First-principles data

With MACE-MPA-0 (machine-learned potential), we obtain for HgMgNi<sub>4</sub>Fe<sub>2</sub>N<sub>2</sub> (space group No. 139) a transverse acoustic velocity v<sub>T</sub> in polycrystalline form of 2.668 km/s and a Debye temperature from elastic constants of 392.5 K.
With PBEsol, we obtain for CdBe<sub>2</sub>SSe<sub>2</sub> (space group No. 36) a transverse acoustic velocity v<sub>T</sub> in polycrystalline form of 2.814 km/s and a Debye temperature from elastic constants of 350.4 K.
With Stillinger-Weber (force field), we obtain for Cd4ZnHgSe6 (space group P1) a transverse acoustic velocity v<sub>T</sub> in polycrystalline form of 2.176 km/s and a Debye temperature from elastic constants of 240.9 K.